Ba2EuCaMg2 (space group I4/mmm); DFT-PBEsol (remark: not the ground state); lowest zone-center optical phonon frequency (negative if imaginary) 42.17 1/cm
ordered Ga$_{0.625}$Al$_{0.375}$P (space group P3m1, no. 156); DFT-r2SCAN; lowest zone-center optical phonon frequency (negative if imaginary) 40.55 1/cm; Tr(κ$_{L}$)/3 at room temperature 53.72 W/(m K); in-plane (⊥ c) lattice thermal conductivity at room temperature 62.53 W/(m K); lattice thermal conductivity κ$_{L}$ along c at room temperature 36.09 W/(m K); directionally averaged lattice thermal conductivity at room temperature without isotope scattering 55.53 W/(m K)
AgCd$_{5}$ (space group I4/mcm, no. 140); DFT-PBEsol; lowest zone-center optical phonon frequency (negative if imaginary) 24.85 1/cm
GeMnRu (space group P6$_{3}$/mmc, no. 194); DFT-PBEsol; lowest zone-center optical phonon frequency (negative if imaginary) -88.85 1/cm
CaNiPdSi$_{2}$ (space group I$\bar{4}$m2, no. 119); HSE12s; lowest zone-center optical phonon frequency (negative if imaginary) 128.1 1/cm
HfO$_{3}$Sn (space group R3m, no. 160); DFT (LDA); lowest zone-center optical phonon frequency (negative if imaginary) 125.1 1/cm; ε$_{∞}$ (isotropic average) 5.849; static refractive index n(0) averaged over directions 2.418; refractive index difference n$_{e}$ − n$_{o}$ -0.083
AgInRh$_{2}$ (space group P4/mmm, no. 123); DFT-r2SCAN; lowest zone-center optical phonon frequency (negative if imaginary) 137.2 1/cm
Ag$_{3}$Co (space group I4/mmm, no. 139); EAM (force field) (remark: not the ground state); lowest zone-center optical phonon frequency (negative if imaginary) 120.0 1/cm
AuSbSn (space group P3m1, no. 156), at 1.5 GPa; DFT-HSE06; lowest zone-center optical phonon frequency (negative if imaginary) 91.91 1/cm
wolframite-type GaO$_{4}$Ta, (001) biaxial strain, ε = +1.2%; DFT-PBEsol; lowest zone-center optical phonon frequency (negative if imaginary) 110.8 1/cm
hexagonal CdTe, [0001] axis strained uniaxially by -1%; sX-LDA; lowest zone-center optical phonon frequency (negative if imaginary) 27.86 1/cm
NiRu$_{3}$Sc$_{2}$ (space group R$\bar{3}$m, no. 166); DFT-PBEsol; lowest zone-center optical phonon frequency (negative if imaginary) 119.0 1/cm; 300 K lattice-scattering resistivity in the basal plane 25.91 uOhm cm; phonon-limited electrical resistivity ρ$_{c}$ at room temperature 115.0 uOhm cm; λ$_{e}$-ph 0.414; mean free path of electrons at room temperature 5.685 nm
GaNbZn$_{2}$ (space group P4/mmm, no. 123), [100] axis strained uniaxially by -1.5%; DFT-PBEsol; lowest zone-center optical phonon frequency (negative if imaginary) 148.2 1/cm
MoTa$_{2}$W$_{2}$ (space group C2/m, no. 12); PET-MAD-S 1.6 (machine-learned potential); lowest zone-center optical phonon frequency (negative if imaginary) 103.3 1/cm
AsO$_{6}$SbSc$_{2}$ (space group R3m, no. 160), (10$\bar{1}$0) biaxial strain, ε = +1.6%; DFT-HSE06; lowest zone-center optical phonon frequency (negative if imaginary) 72.22 1/cm
Se$_{6}$SnTaTi (space group P3m1, no. 156), (10$\bar{1}$0) biaxial strain, ε = +1%; r²SCAN+D3(BJ); lowest zone-center optical phonon frequency (negative if imaginary) 17.52 1/cm
TlAsH4 (space group C2); PET-OMat-S (machine-learned potential); lowest zone-center optical phonon frequency (negative if imaginary) -152.8 1/cm
nickeline (NiAs) (space group P63/mmc), +1.5% biaxial strain in the (0001) plane; DFT-PBEsol; lowest zone-center optical phonon frequency (negative if imaginary) 104.3 1/cm
As$_{4}$In$_{7}$P$_{3}$ (space group R3m, no. 160); DFT-r2SCAN; lowest zone-center optical phonon frequency (negative if imaginary) 27.26 1/cm; Tr(κ$_{L}$)/3 at room temperature 21.74 W/(m K); in-plane (⊥ c) lattice thermal conductivity at room temperature 23.30 W/(m K); directionally averaged lattice thermal conductivity at room temperature without isotope scattering 21.79 W/(m K)
Mo$_{3}$TaTi$_{2}$ (space group P3m1, no. 156); MACE-MPA-0 (machine-learned potential); lowest zone-center optical phonon frequency (negative if imaginary) 140.7 1/cm
Au2MgZn (space group P4/mmm); SevenNet-l3i5 (machine-learned potential); lowest zone-center optical phonon frequency (negative if imaginary) 52.86 1/cm
h-Al$_{2}$Ti, (100) biaxial strain, ε = -1%; DFT-HSE06; lowest zone-center optical phonon frequency (negative if imaginary) 222.9 1/cm
CaGe$_{2}$O$_{5}$ (space group P$\bar{1}$, no. 2), (100) biaxial strain, ε = +1%; rigid-ion Morse (force field); lowest zone-center optical phonon frequency (negative if imaginary) 81.52 1/cm
AuBiO$_{2}$ (space group C2/m, no. 12); DFT-r2SCAN; lowest zone-center optical phonon frequency (negative if imaginary) 51.79 1/cm
LaPdGa3 (space group I4mm); SOGGA; lowest zone-center optical phonon frequency (negative if imaginary) 74.54 1/cm
ordered BaZr$_{0.5}$Ti$_{0.5}$O$_{3}$ (space group Fm$\bar{3}$m, no. 225), [111] axis strained uniaxially by -1.5%; DFT-r2SCAN; lowest zone-center optical phonon frequency (negative if imaginary) 118.9 1/cm; ε$_{∞}$ (isotropic average) 5.126; static refractive index n(0) averaged over directions 2.264; refractive index difference n$_{e}$ − n$_{o}$ -0.011
Cd$_{3}$Co$_{2}$Ni (space group P4/mmm, no. 123), lattice fixed to that of NiCo$_{2}$Al$_{3}$; DFT-HSE06 (remark: doubtful); lowest zone-center optical phonon frequency (negative if imaginary) 124.7 1/cm
BaIn$_{2}$P$_{2}$ (space group R$\bar{3}$m, no. 166); DFT-r2SCAN; lowest zone-center optical phonon frequency (negative if imaginary) 59.25 1/cm; Tr(κ$_{L}$)/3 at room temperature 7.655 W/(m K); in-plane (⊥ c) lattice thermal conductivity at room temperature 8.310 W/(m K); lattice thermal conductivity κ$_{L}$ along c at room temperature 6.346 W/(m K); directionally averaged lattice thermal conductivity at room temperature without isotope scattering 7.704 W/(m K)
ordered Sc$_{0.5}$Ga$_{0.5}$N (space group P2/m, no. 10), biaxially strained by +2.4% in the (100) plane, cell otherwise fixed; PET-OMAD-S (machine-learned potential); lowest zone-center optical phonon frequency (negative if imaginary) -51.87 1/cm
Br$_{6}$Li$_{2}$RbSb (space group R$\bar{3}$, no. 148), (0001) biaxial strain, ε = +0.8%; vdW-DF-cx; lowest zone-center optical phonon frequency (negative if imaginary) 44.00 1/cm
AuSb$_{2}$Sn (space group Cmmm, no. 65), at 2 GPa; DFT-PBEsol; lowest zone-center optical phonon frequency (negative if imaginary) 61.18 1/cm
CuO (space group P4$_{2}$/mmc, no. 131); DFT-r2SCAN; lowest zone-center optical phonon frequency (negative if imaginary) 177.4 1/cm; 300 K lattice-scattering resistivity in the basal plane 47.90 uOhm cm; phonon-limited electrical resistivity ρ$_{c}$ at room temperature 24.03 uOhm cm; λ$_{e}$-ph 0.465; mean free path of electrons at room temperature 3.499 nm